DFT results

Compound	Space group	Method	Result
AgClF$_2$	#2	r2SCAN+rVV10	unit cell volume 159.6 Å³; number of atoms in the cell 8
Ba$_4$Cr$_2$WMoO$_{12}$	#166	r2SCAN+U	unit cell volume (hexagonal axes) 780.0 Å³; number of formula units Z 3
Ba$_2$HgTe$_2$	#129	r2SCAN+rVV10	unit cell volume 392.8 Å³; number of atoms in the cell 10
NaV$_2$S$_4$	#10	PBE	unit cell volume 133.4 Å³; number of atoms in the cell 7; volume per atom 19.06 Å³
BiSeI	#186	PET-OMAD-S+D3(BJ) (machine-learned potential)	unit cell volume (Z = 2) 187.1 Å³
CoRuCu$_{10}$	#6	PET-OMat-S (machine-learned potential)	unit cell volume (12 atoms) 143.7 Å³
BiSCl	#156	r2SCAN+D3(BJ)	unit cell volume (Z = 1) 84.44 Å³
AlP3N4	P-43m	vdW-DF	unit cell volume (8 atoms) 103.5 Å³
La$_3$O$_4$I	#123	PET-MAD-S 1.6 (machine-learned potential)	unit cell volume (8 atoms) 165.0 Å³
Ti$_3$HfC$_3$	#63	PBEsol	unit cell volume 331.4 Å³; number of atoms in the cell 28; volume per atom 11.84 Å³
Fr$_2$PBr$_5$	#107	r²SCAN	unit cell volume 660.3 Å³; number of formula units Z 2
B2 ScRu	#221	revPBE	unit cell volume 33.72 Å³; number of formula units Z 1
SmGaO$_3$	#167	r²SCAN	unit cell volume (hexagonal axes) 337.2 Å³; number of formula units Z 6
ordered Nb$_3$Al$_{0.5}$Ga$_{0.5}$	#200	PET-OMAD-S (machine-learned potential)	unit cell volume 135.3 Å³; number of atoms in the cell 8
YNi$_2$Ge$_3$	#139	r²SCAN	unit cell volume (24 atoms) 392.2 Å³
V$_6$Cu$_3$Ag	#38	PET-OMat-S (machine-learned potential)	unit cell volume (20 atoms) 269.3 Å³